Computed values

With r²SCAN, we obtain for Zr2TiAuN (P4/mmm) a maximum spin moment within an atomic sphere of 0.49 μ_B. Calculations on Rb₂CrBr₆ (No. 225) with r²SCAN+U+rVV10 yield a maximum spin moment within an atomic sphere of 2.88 μ_B.